formula, space group, method, volume of the unit cell (Z = 4) [Å³]
Y3Ni6Si2, Im-3m, PBE, 673.6